First-principles data

formula; space group; method; result
ReOs; Pnma; r²SCAN; "cell volume 114.6 Å³; number of atoms in the cell 8"
Li6NiZn2Si3; Imm2; r²SCAN; "unit cell volume 304.6 Å³; number of formula units Z 2"
PbBr2; P42/mnm; GGA-PBE; cell volume (Z = 2) 238.2 Å³
CdTe; P63/mmc; GGA-PBE; cell volume (Z = 2) 140.3 Å³
W2SSe3; C2/m; MACE-MPA-0+D3(BJ) (machine-learned potential); "cell volume 478.7 Å³; number of atoms in the cell 24; volume per atom 19.95 Å³"
CdSn5S6; Cmm2; rVV10; unit cell volume (24 atoms) 629.5 Å³
In3Ga4SbAs6; Cm; HSE06; volume of the unit cell (28 atoms) 728.3 Å³
K3NbO2SeS; Cmc21; GGA-PBEsol; "unit cell volume 888.9 Å³; number of formula units Z 4"
NbZrCN; R3m; LDA; "cell volume V (hexagonal axes) 135.2 Å³; number of formula units Z 3"
IrO3; Cmcm; vdW-DF3-opt2; unit-cell volume (16 atoms) 192.2 Å³
Se; P21/c; r²SCAN+D3(BJ); "cell volume 975.1 Å³; number of atoms in the cell 32"
LiCu3O2; R-3m; PBE+U; cell volume V (hexagonal axes, 18 atoms) 242.5 Å³
cubic perovskite LaMnO3; -; rev-vdW-DF2; "unit cell volume 57.77 Å³; number of formula units Z 1; volume per atom 11.55 Å³"
Sn3C; P-3m1; PET-MAD-S 1.6 (machine-learned potential); "unit cell volume 189.8 Å³; number of formula units Z 2"
ZnCd2Se3; I212121; GGA-PBEsol; "cell volume V 556.5 Å³; number of formula units Z 4"
HfZr3O8; P1; r²SCAN+rVV10; "volume of the conventional unit cell 134.9 Å³; number of atoms in the cell 12; volume per atom 11.24 Å³"